Crystal	Space group	System	Method	Remark	Result
Fe5Pd7Se8	Pm	-	r2SCAN meta-GGA	-	shear modulus G 33 GPa; elastic modulus 88 GPa
FeAuO4	I41md	-	r2SCAN+U	-	Fe 3d orbital occupancy per atom 5.6; barycentre of the filled part of the Fe 3d band referenced to the valence band edge Ev -5.54 eV; Au 5d orbital occupancy per atom 8.2; barycentre of the filled part of the Au 5d band referenced to the valence band edge Ev -5.66 eV; O 2p orbital occupancy per atom 4.9; barycentre of the filled part of the O 2p band referenced to the valence band edge Ev -3.05 eV
TlGaSiO4	No. 159	-	r2SCAN meta-GGA	-	calculated electronic band gap 4.44 eV
AlB2-type GdB2	-	-	r2SCAN meta-GGA	-	interband ε2 at 0.5 eV 0.44; interband ε2 at 0.75 eV 0.92; interband ε2 at 1 eV 2.0; interband ε2 at 1.25 eV 3.2; interband ε2 at 1.5 eV 5.4; interband ε2 at 2 eV 10
BaAc2ThGeS3	No. 123	-	r2SCAN meta-GGA	-	atomic volume 29.4 Å³ per atom
Ti2V2Ir	No. 139	-	DFT (PBEsol)	without LO-TO splitting	highest phonon wavenumber at q = 0 (without LO–TO splitting) 332 1/cm
Co5In2Ni	No. 160	under biaxial strain of -1% in the (10-10) plane	DFT (PBEsol)	-	unit-cell edge length a 2.756 angstrom; c-axis lattice parameter 47.99 angstrom; ρ 9.307 g/cc; average nearest-neighbour interatomic distance 2.467 angstrom; shortest Co nearest-neighbour distance 2.380 angstrom; longest Co bond length in the first coordination shell 2.756 angstrom
Ca6Mg23	No. 225	H interstitial (H(i))	BEEF-vdW	-	Δμ_tot of the cell upon incorporation of a single H atom 0.00 Bohr magnetons
Mg2SiO4	No. 36	-	r2SCAN meta-GGA	-	effective electron mass in the a direction 0.34 m_0; electron effective mass along b 0.42 m_0; me*[001] 0.43 m_0
orthorhombic GeSe(001)/orthorhombic YF3(010)	-	-	r2SCAN+rVV10	-	separation work 0.25 J m-2; minimum interfacial distance 2.80 angstrom; interfacial dipole -0.40 eV
C5H12N2O	No. 14	-	r2SCAN+rVV10	-	mean Bader basin volume V_Bader of C 7.5 Å3; mean Bader basin volume V_Bader of H 6.0 Å3; mean Bader basin volume V_Bader of O 17.1 Å3; mean Bader basin volume V_Bader of N 14.9 Å3
LaSnF7	No. 14	-	r2SCAN meta-GGA	-	shear modulus G 24.8 GPa; elastic modulus 61.4 GPa; transverse contraction ratio 0.24; ρ 4.39 g/cc; inverse volume compressibility 36.6 GPa; universal anisotropy index (5G_V/GR + KV/KR − 6) 3.4
ordered Zr0.5Ti0.5Ir	No. 123	-	r2SCAN meta-GGA	-	volume-normalized absorption cross section of a small nanosphere in water (400–700 nm) 9.6 μm²/μm³; volume-normalized absorption cross section of a small nanosphere in water (700–1350 nm) 4.0 μm²/μm³
Y3ScO6	Cmc21	-	HSE06 hybrid DFT	-	calculated Eg^dir 5.39 eV; calculated energy gap including spin-orbit interaction 5.39 eV
MgCu4Si2	No. 166	-	r2SCAN meta-GGA	-	interband ε2 at 0.5 eV 21; interband ε2 at 0.75 eV 7.8; interband ε2 at 1 eV 6.5; interband ε2 at 1.25 eV 5.9; interband ε2 at 1.5 eV 7.2; interband ε2 at 2 eV 15
LaPdAs	No. 216	-	PET-OMat-S (machine-learned potential)	-	wavenumber of the lowest-lying optical phonon at the Brillouin zone centre (negative if imaginary) 95.74 1/cm
Zn2Al2S5	No. 4	-	r2SCAN meta-GGA	signs depend on the cell's orientation	r22 1.29 pm/V; r32 -0.94 pm/V; r12 -0.85 pm/V; r43 -0.84 pm/V; r61 -0.75 pm/V; r41 0.03 pm/V
Cs3ZnH5	No. 140	-	r2SCAN shifted to the HSE06 gap	-	long-wavelength limit of the optical refractive index n∞ 1.75; electronic contribution to the dielectric constant 3.06; real refractive index (589 nm) 1.80; birefringence Δn at long wavelengths 0.016; birefringence value (Δn) at λ = 589 nm 0.019; Abbe value 22
CuScF5	No. 15	-	r2SCAN shifted to the HSE06 gap	-	long-wavelength limit of the optical refractive index n∞ 1.49; electronic contribution to the dielectric constant 2.23; real refractive index (589 nm) 1.50; birefringence Δn at long wavelengths 0.046; birefringence value (Δn) at λ = 589 nm 0.050; Abbe value 73
URh6Si4	No. 187	-	r2SCAN meta-GGA	-	unscreened Drude plasma energy 3.02 eV; smallest principal value of unscreened ħω_p 2.79 eV; lowest plasmon frequency 18.83 eV; solar absorptance αs (opaque) 46 %; T_vis of a 10 nm film 21 %; energy width ΔE of the hyperbolic window 0.00 eV
ScZr	Pnma	-	r2SCAN meta-GGA	-	compression modulus 76 GPa
zircon-type ZrSiO4	-	S atom occupying an O lattice site (SO), 1 in every 32 substituted	MS0	doubtful: it includes the strain energy of another functional's geometry	ΔE_sub 5.40 eV
MgV4O10·4H2O	No. 2	-	r2SCAN+U	-	net magnetization 0.080 T
Ge2O3	No. 148	at 600 kelvin	r2SCAN+rVV10	-	phonon thermal conductivity (κph) 11 W m-1 K-1; lattice thermal conductivity without isotope scattering 12 W m-1 K-1; lattice thermal conductivity κL for 100 nm grains 6.2 W m-1 K-1; thermal diffusivity due to phonons 4.0 mm²/s; ρc_v 2.88 MJ/(m³ K); heat-capacity-weighted anharmonic phonon linewidth as a percentage of frequency 3.3